Calculated properties

Q: What does r2SCAN+U give for ZnFeTiP3O12 in #161?
A: The mean on-site interatomic force constant (IFC) for Zn is 94 N/m, the mean on-site interatomic force constant (IFC) for Fe is 301 N/m, the mean on-site interatomic force constant (IFC) for Ti is 402 N/m, the mean on-site interatomic force constant (IFC) for P is 984 N/m and the mean on-site interatomic force constant (IFC) for O is 350 N/m.

Q: What does r2SCAN+rVV10 give for Ta2MnSe6(20-1) surface in #12 (Se-terminated, with 2 Se beneath)?
A: The work of cleavage is 25.4 meV/Å² and the tensile surface stress τ averaged over in-plane directions is 0.0 N/m.

Q: What does r2SCAN+rVV10 with HSE06 band edges give for CsAu(110) (Pm-3m) on an As2Se3(010) (P2_1/c) substrate?
A: The valence-band offset (CsAu minus As2Se3) is 0.947 eV and the conduction-band offset (CsAu minus As2Se3) is 0.0525 eV.

Task: estimate the DFT-PBEsol result for Zn6CdS7 in #160.
Answer: lowest ω_opt(Γ) (< 0 if imaginary) 31.87 cm^-1, mean electronic dielectric constant ε∞ 6.173, isotropically averaged refractive index n(λ → ∞) 2.485 and optical anisotropy Δn (ne − no) 0.018

Task: estimate the TASK result for AlLiSiGeO6 in #3 (biaxially strained by +1% in the (010) plane, cell otherwise fixed).
Answer: conduction-band effective mass 0.61 m_0

Task: estimate the r2SCAN+rVV10 result for Rh(111) on N-ended MoN(11−20) (δ-MoN structure).
Answer: work of interfacial separation per unit area 2.53 J m⁻², W_adh (upper limit 2 × metal surface energy) 2.53 J m⁻², contact angle 93.1 deg and interfacial separation 0.993 angstrom

Q: What does DFT-r2SCAN give for In2ZnMgSr in #107?
A: The ratio of absorption cross-section to particle volume for a small sphere suspended in water at wavelengths of 400 to 700 nm is 14 μm²/μm³ and the ratio of absorption cross-section to particle volume for a small sphere suspended in water at wavelengths of 700 to 1350 nm is 6.0 μm²/μm³.

Task: estimate the RPBE result for alpha-Ti in P63/mmc.
Answer: bulk elastic modulus 105 GPa
Measurements on it find a bulk modulus of 106 GPa (hcp).

Task: estimate the DFT-r2SCAN result for ScCuS2 in #156 (for T = 600 K).
Answer: cutoff frequency for 50% of the phonon heat transport in 100 nm grains 61 cm^-1 and cutoff frequency for 90% of the phonon heat transport in 100 nm grains 178 cm^-1

Q: What does HSE06+SOC give for p-type transport in SrTeO4 in #60?
A: The peak relaxation-time-normalized power factor at 300 K is 17 ×10¹⁰ W/(m K² s), the peak relaxation-time-normalized power factor at 600 K is 26 ×10¹⁰ W/(m K² s) and the peak relaxation-time-normalized power factor at 900 K is 26 ×10¹⁰ W/(m K² s).

Task: estimate the r2SCAN+rVV10 result for GdO2H2I in #11.
Answer: absolute value of the nuclear quadrupole coupling constant of iodine 277 MHz and frequency of the uppermost I NQR line 79.9 MHz

Q: What does DFT-PBEsol give for CuAuTiMg in #216?
A: The calculated bandgap energy is 0.00 eV.

Task: estimate the r2SCAN+SOC result for Tl3B3S10 in #2.
Answer: r2SCAN band gap with spin-orbit coupling 2.03 eV

Task: estimate the r2SCAN+U result for Sc2MnCoO6 in #14.
Answer: number of electrons in occupied 2p states per O atom 5.0 and oxygen 2p band centre (filled states only, valence band top at zero) -3.29 eV

Task: estimate the r2SCAN+rVV10 result for Ba3GeSe4 in #31.
Answer: atomic volume 34.2 Å^3/atom

Task: estimate the DFT-PBEsol result for NbTi5N6 in #164 (remark: without LO-TO splitting).
Answer: highest Γ-point phonon frequency 599 cm^-1

Task: estimate the r2SCAN+rVV10 result for C5H3NOS in #14.
Answer: elastic shear modulus 5.8 GPa, Young's modulus of elasticity 15.2 GPa, Poisson ratio (ν) 0.30, mass density 1.56 g/cm3, bulk modulus under hydrostatic loading 11.0 GPa and universal anisotropy 5.9

Task: estimate the DFT-r2SCAN result for Mg23La6C in #225.
Answer: free-carrier plasma frequency 1.71 eV, vF,rms 1.85 ×10⁵ m/s and electrical resistivity times electron MFP 37.3 ×10⁻¹⁶ Ω m²

Q: What does DFT-PBEsol give for TaNdO4 in #23 (remark: 4f moments left out)?
A: The net magnetization is 0.00 μ_B/atom.

Task: estimate the r2SCAN+rVV10 with HSE06 band edges result for ZrS2 on PtSe2 (remark: this method failed a lab check: barrier for holes).
Answer: valence-band offset (PtSe2 minus ZrS2) 1.06 eV

Task: estimate the r2SCAN+rVV10 result for LiKTe in #129.
Answer: cV(298 K) 0.405 kJ/(kg K)

Task: estimate the r2SCAN with HSE06 band edges result for Te on As's site in Sr2Zn2As3 in C2/m (site 4i at 0.35 0 0.71, in the growth that favours it most).
Answer: formation energy with the Fermi level at midgap 1.35 eV

Task: estimate the r2SCAN shifted to the HSE06 gap result for SrGe2B2O8 in #62.
Answer: absorption threshold for vertical transitions at α = 1 μm⁻¹ 6.56 eV, calculated absorption edge offset above Eg 0.63 eV, absorption threshold for vertical transitions at α = 10 μm⁻¹ 7.10 eV, direct absorption coefficient at 589 nm 0.00 per μm and theoretical maximum power conversion efficiency of a 0.5 μm thick solar cell from direct absorption 0.0 %

Task: estimate the r2SCAN with HSE06 band edges result for crystalline Ta3Zr on an a-ZrO2 substrate (remark: a learned potential made the glass; doubtful).
Answer: p-SBH 4.191 eV